DFT results

YSc2Zr (Amm2) / DFT (r2SCAN) / conventional cell volume: 208.2 Å³ / number of formula units Z: 2